First-principles data

| Formula | Space group | System | Functional | avg. phonon energy (h⁺ capture at q = 0) [meV] |
|---|---|---|---|---|
| 4H-SiC | P63mc | interstitial Co | DD-RSH-CAM | 83 |